Computed values

Calculations on ScZr2Fe (Immm) with DFT (r2SCAN) yield an E_hull of 107 meV/atom, a cohesive energy of the solid of 5.00 eV per atom, a Fermi-level density of states of 0.65 per eV per atom, a band-structure Sommerfeld coefficient γ_band of 6.12 mJ/(mol K²) and a mass density of 5.91 g/cc. With DFT (r2SCAN), we obtain for Ga3 La1 Zn3 (P2₁/m) an E_hull of 65 meV/atom, a cohesive energy of the solid of 2.78 eV per atom, a Fermi-level density of states of 0.27 per eV per atom, a band-structure Sommerfeld coefficient γ_band of 4.48 mJ/(mol K²) and a mass density of 6.90 g/cc. With DFT (r2SCAN), we obtain for La3Mg3PdIn2 (P-62m) an E_hull of 30 meV/atom, a cohesive energy of the solid of 3.42 eV per atom, a Fermi-level density of states of 0.84 per eV per atom, a band-structure Sommerfeld coefficient γ_band of 17.82 mJ/(mol K²) and a mass density of 5.58 g/cc. Calculations on Pd4Zn3Al2 (C2/m) with DFT (r2SCAN) yield an E_hull of 38 meV/atom, a cohesive energy of the solid of 3.77 eV per atom, a Fermi-level density of states of 0.26 per eV per atom, a band-structure Sommerfeld coefficient γ_band of 5.58 mJ/(mol K²) and a mass density of 8.84 g/cc. Calculations on C4 Sc5 Ti1 (C2/m) with DFT (r2SCAN) yield an E_hull of 61 meV/atom, a cohesive energy of the solid of 6.15 eV per atom, a Fermi-level density of states of 0.20 per eV per atom, a band-structure Sommerfeld coefficient γ_band of 4.8 mJ/(mol K²) and a mass density of 3.57 g/cc. Calculations on Ga1 Ge3 Pd4 Sr2 (P4̄m2) with DFT (r2SCAN) yield an E_hull of 20 meV/atom, a cohesive energy of the solid of 4.18 eV per atom, a Fermi-level density of states of 0.51 per eV per atom, a band-structure Sommerfeld coefficient γ_band of 12.0 mJ/(mol K²) and a mass density of 7.47 g/cc. With DFT (r2SCAN), we obtain for Ge1 Pt5 (P1̄) an E_hull of 75 meV/atom, a cohesive energy of the solid of 5.52 eV per atom, a Fermi-level density of states of 0.78 per eV per atom, a band-structure Sommerfeld coefficient γ_band of 10.98 mJ/(mol K²), a mass density of 18.82 g/cc and a formation energy E_f calculated with spin–orbit coupling (SOC) of -0.112 eV per atom. With DFT (r2SCAN), we obtain for Li1 O14 P4 Ru2 (P1̄) an E_hull of 8 meV/atom, a cohesive energy of the solid of 5.22 eV per atom, a Fermi-level density of states of 0.17 per eV per atom, a band-structure Sommerfeld coefficient γ_band of 8.2 mJ/(mol K²) and a mass density of 3.66 g/cc.